Crystal	Symmetry	Functional	Electronic heat capacity coefficient γ [mJ/(mol K²)]
trigonal Cu5Ni	P-3m1	PBEsol+DMFT	8.910
tetragonal PbNiRhPrSb	P4/nmm	PBEsol+DMFT	8.900